Simulation summary

At the r²SCAN+rVV10 level, TlNaK2Br6 [P2_1/c, No. 14] shows a modulus of the sodium nuclear quadrupole coupling e²Qq/h of 0.488 MHz, a Na NQR frequency ν_NQR (highest line) of 0.253 MHz, a thallium electric field gradient (Vzz) of 3.31 ×10²¹ V/m² and a ηQ(Tl) of 0.62.